We ran r²SCAN+rVV10 on FrKSe5 in Cm and found that its nearest neighbours (Se–Se) is 2.37 Å, its nearest neighbours (K–Se) is 3.37 Å and its nearest neighbours (Fr–Se) is 3.56 Å.
We ran PET-MAD-S 1.6 (machine-learned potential) on cubic Al<sub>3</sub>Ti (sheared by +1.5% between the [110] and [001] axes) and found that its lowest optical phonon at the zone centre (negative if imaginary) is 279.0 cm⁻¹.
We ran r²SCAN+rVV10 with HSE06 band edges on the CaF<sub>2</sub>(111)–Al(001) interface and found that its electron barrier is 3.30 eV.
We ran r²SCAN+rVV10 on ordered GaSb<sub>0.75</sub>As<sub>0.25</sub> in P-43m and found that its quadrupole coupling size (Sb) is 34.8 MHz, its highest NQR line (Sb) is 10.4 MHz and its field gradient Vzz (As) is 0.00 ×10²¹ V/m².